According to r2SCAN meta-GGA, Ba2Ni2CuN2 in Cmce has a unit cell volume (Z = 4) of 551.0 Å³ and a volume per atom of 19.68 Å³. At the r2SCAN+D4 level, BSi2P in I-42d shows a unit cell volume (Z = 4) of 241.0 Å³ and a volume per atom of 15.06 Å³. According to DFT (PBEsol), UAl2 in Fd-3m has a unit cell volume (Z = 8) of 440.8 Å³ and a volume per atom of 18.37 Å³. According to r2SCAN meta-GGA, Li4Si2H in Cmmm has a unit cell volume of 181.6 Å³ and a number of atoms in the cell of 14. According to r2SCAN+rVV10, ReKRbBr6 in P-31c has a unit cell volume (Z = 2) of 633.8 Å³. At the PET-OMat-S (machine-learned potential) level, GeSi2 in C2/m shows a unit cell volume (12 atoms) of 256.6 Å³ and a volume per atom of 21.38 Å³. According to DFT-LDA, perovskite-type Rh3LaB has a unit cell volume (5 atoms) of 73.65 Å³. According to r2SCAN+rVV10, SiTeO5 in P21/c has a unit cell volume (28 atoms) of 268.0 Å³. At the MACE-MPA-0 (machine-learned potential) level, TiZr2SiO8 in I-4m2 shows a unit cell volume (Z = 2) of 289.7 Å³. According to DFT (PBEsol), CaBiS2Br in C2/m has a unit cell volume (20 atoms) of 529.0 Å³ and a volume per atom of 26.45 Å³. According to r2SCAN meta-GGA, LuPd2Sn in Fm-3m has a unit cell volume of 297.1 Å³ and a number of formula units Z of 4. According to r2SCAN meta-GGA, Ce2Co3Ru in R-3m has a unit cell volume (hexagonal axes, Z = 3) of 289.6 Å³ and a volume per atom of 16.09 Å³. According to r2SCAN meta-GGA, Sr2CdO3 in C2/c has a unit cell volume (Z = 4) of 376.6 Å³. At the DFT (PBE) level, manganese distannide in I4/mcm shows a unit cell volume (Z = 4) of 241.6 Å³. According to DFT (PBE), TiZr2N3 in I4/mmm has a unit cell volume (12 atoms) of 136.9 Å³. At the r2SCAN meta-GGA level, Cu2LuMg in Fm-3m shows a unit cell volume (Z = 4) of 275.5 Å³. According to r2SCAN meta-GGA, iron disilicide in Fm-3m has a unit cell volume (Z = 4) of 152.6 Å³. According to PET-OMAD-S (machine-learned potential), Ag5Pt in P4/mmm has a unit cell volume (6 atoms) of 97.50 Å³. According to DFT (PBEsol), GaInZnTe4 in I-4 has a unit cell volume (14 atoms) of 435.9 Å³. According to HSE06+D3, C22H17N in C2 has a unit cell volume (Z = 2) of 764.9 Å³. At the PBE+D3(BJ) level, PtSnS4 in P3m1 shows a unit cell volume of 123.0 Å³, a number of formula units Z of 1 and a volume per atom of 20.50 Å³. At the DFT (PBE) level, GeSiN2O in P21 shows a unit cell volume of 131.6 Å³ and a number of formula units Z of 2. According to DFT (PBEsol), TeO3 in P6322 has a unit cell volume (8 atoms) of 88.75 Å³. According to SevenNet-0 (machine-learned potential), α-iron has a unit cell volume of 23.04 Å³ and a number of atoms in the cell of 2.